Simulation summary

Within r²SCAN, PtGe$_3$P$_2$ (space group P1) is found to have an elastic constant (C44) of 78.7 GPa, an elastic constant (C55) of 104 GPa, an elastic constant (C66) of 96.0 GPa, an elastic constant (C14) of 9.7 GPa, an elastic constant (C15) of 2.6 GPa and an elastic constant (C16) of -11.0 GPa.